At the r2SCAN+rVV10 with HSE06 band edges level, 1L BiOCl supported on Re(0001) (remark: this method failed a lab check: a barrier's change between two contacts, against spectra) shows a hole barrier height of 3.83 eV.
At the r2SCAN with HSE06 band edges level, the Bi/In2AsP(001) contact (remark: this method failed a lab check: a barrier's change between two contacts on one III–V crystal; this method failed a lab check: a barrier's change between two nitrides or other such compounds on Si or Ge) shows a hole barrier height of 0.62 eV.
At the r2SCAN with HSE06 band edges level, the PbRu/amorphous SiO2 interface (remark: a learned potential made the glass; doubtful) shows a hole barrier height of 5.164 eV.